According to r²SCAN+rVV10, orthorhombic LaSeCl(001) (#62) (outermost layer Cl, subsurface La, from the bulk band edges) has a surface ionization potential of 5.44 eV.

According to r²SCAN, monoclinic SrBa2Ge2 (#15) has an imaginary part of the dielectric constant due to interband transitions at 3 eV of 12 and an imaginary part of the dielectric constant due to interband transitions at 5 eV of 4.0.

According to WC, wurtzite BP (+2.25% biaxial strain in the (11-20) plane) has a lowest q = 0 optical phonon frequency ν_opt (minus sign if imaginary) of 210.3 cm⁻¹.

At the r²SCAN level, Ba2PdPt3As4 (P-4m2) shows a mean Ba Bader volume of 23.6 Å^3, a mean Pd Bader volume of 19.3 Å^3, a mean Pt Bader volume of 22.5 Å^3 and a mean As Bader volume of 19.1 Å^3.

At the r²SCAN level, Sr5V3O12Cl (P63/m) shows a net magnetic moment μ of 0.00 Bohr magnetons per atom.

According to r²SCAN, the (100) surface of LaAgOSe (P4/nmm) (8.2 Å film) has an E_vac − E_CBM of 2.43 eV.

At the r²SCAN+rVV10 with HSE06 band edges level, P42/nmc ZrO2(001) on P42/mnm SnO2(100) shows a valence-band offset (ZrO2 minus SnO2) of -0.247 eV and a conduction-band offset (ZrO2 minus SnO2) of 2.59 eV.

According to r²SCAN, orthorhombic NiMgP (#62) has a nearest-neighbour Ni–P distance of 2.29 Å and a nearest-neighbour Mg–P distance of 2.65 Å.